Simulation summary

Formula & Symmetry & Case & Functional & Result \\
\hline
Ba2ScBiO6 & R-3 & +2% biaxial strain in the (0001) plane, other dimensions held & DFT (r2SCAN) & lowest q = 0 optical phonon frequency ν_opt (minus sign if imaginary) 43.17 cm-1 \\
wurtzite-derived ZnSiN2 & - & point defect Rh_Zn, 1 out of 8 & SCAN+rVV10 & total spin moment per cell 3 μ_B; highest spin moment of any atom 1.967 μ_B \\
trigonal Mg2BaSb2 & P-3m1, trigonal & p-type conduction & HSE06 + SOC & max. power factor/τ (T = 300 K) 5.3 ×10¹⁰ W/(m K² s); max. power factor/τ (T = 600 K) 15 ×10¹⁰ W/(m K² s); max. power factor/τ (T = 900 K) 29 ×10¹⁰ W/(m K² s) \\
tetragonal CeMgP2O8 & I-4m2, tetragonal & - & r2SCAN+rVV10 & magnetic moment per atom 0.00 μB per atom \\